DFT results

r²SCAN run on ZnBeSi2Sb2P2 (space group C2) finished: unit cell volume = 346.0 Å³, number of atoms in the cell = 16